Computed values

With HSE06 hybrid DFT, we obtain for Li3BiO3 (R-3, no. 148) a calculated direct band gap of 4.17 eV and a calculated band gap with SOC of 3.69 eV.
Calculations on Hg2ZrS2 (P-3m1, no. 164) with r2SCAN+rVV10 yield a calculated direct band gap of 0.36 eV and a calculated band gap with SOC of 0.26 eV.
With HSE06 hybrid DFT, we obtain for ferric phosphate (P2_1/c, no. 14) a calculated direct band gap of 4.42 eV.
With HSE06 hybrid DFT, we obtain for CoFe3(PO4)4 (Pm, no. 6) a calculated direct band gap of 2.81 eV.